First-principles data

Ca₂Ir₂Si₂C [C2/m] was studied in r2SCAN, where its shortest Ir–C bond length equals 1.87 Å, its shortest Ir–Si bond length equals 2.42 Å and its shortest Ca–C bond length equals 2.66 Å.

SrLaMg₂O₃F₃ [Pmc2₁] was studied in HSE06, where its calculated minimum direct band gap equals 6.35 eV, its ρ equals 5.01 g/cm³ and its ΔE vs. competing phases equals 116 meV/atom.

CuMgVO₄ [Cmcm] was studied in r2SCAN, where its static dielectric constant ε0 equals 12.

Y₅ScCu₄ [P4/mmm] was studied in r2SCAN, where its avg. Bader charge (Y) equals 1.33 e, its avg. Bader charge (Sc) equals -0.27 e and its avg. Bader charge (Cu) equals -1.59 e.

Y₃Ga₄Al₇ [C2/m] was studied in r2SCAN (remark: metallic, and in good metals electrons carry most of the heat), where its B/G equals 1.83, its longitudinal sound velocity equals 5.56 km s⁻¹, its shear-wave speed cs equals 3.13 km s⁻¹, its vm equals 3.48 km s⁻¹, its Debye temperature equals 390 K and its theoretical minimum κL equals 0.93 W/mK.

Within r2SCAN, Sr₃InAlO₆ [R-3c] is found to have a max. polar LO freq. of 627 cm-1.

FrMoBr₆ [C2/c] was studied in r2SCAN+U+rVV10 shifted to the HSE06 gap, where its long-wavelength refractive index equals 2.65, its high-frequency dielectric constant equals 7.05, its refractive index at 589 nm equals 1.75, its optical anisotropy Δn in the long-wavelength limit equals 0.282, its Δn at 589 nm equals 0.752 and its threshold energy for direct absorption of 1 per micrometer equals 1.11 eV.

Mg₃PdAl₃Ge₂ [P-62m] was studied in PBEsol, where its electrical resistivity at 300 K equals 13 μΩ-cm.